According to r2SCAN, La2NBi in P4/nmm, no. 129 has a cell volume V (Z = 2) of 222.7 Å³ and a volume per atom of 27.83 Å³.